Simulation summary

Formula & Space group & Case & Functional & Remark & Result \\
\hline
8H-zinc monosulfide & P6₃mc, No. 186 & Zn self-interstitial (Znᵢ) & r²SCAN with HSE06 band edges & further charges may be stable & charge-state transition level (2+/1+) referenced to the VBM 2.28 eV; charge-state transition level (2+/1+) under the CBM 1.11 eV; charge-state transition level (1+/0) referenced to the VBM 2.38 eV; charge-state transition level (1+/0) under the CBM 1.01 eV \\
Hf3O3N2 & Cm & interstitial N & hybrid DFT (HSE06) & - & charge-state transition level (0/1-) referenced to the VBM 1.86 eV; charge-state transition level (0/1-) under the CBM 2.56 eV; charge-state transition level (1-/3-) referenced to the VBM 2.62 eV; charge-state transition level (1-/3-) under the CBM 1.81 eV \\
Zn4P6ON12 & I-43m & Zn vacancy & hybrid DFT (HSE06) & - & charge-state transition level (2+/1-) referenced to the VBM 0.76 eV; charge-state transition level (2+/1-) under the CBM 3.88 eV; charge-state transition level (1-/2-) referenced to the VBM 1.21 eV; charge-state transition level (1-/2-) under the CBM 3.43 eV \\
tin(II) oxide & Pmn2₁, No. 31 & Sb incorporated on the Sn sublattice (SbSn) & hybrid DFT (HSE06) & - & charge-state transition level (1+/1-) referenced to the VBM 1.76 eV; charge-state transition level (1+/1-) under the CBM 0.32 eV \\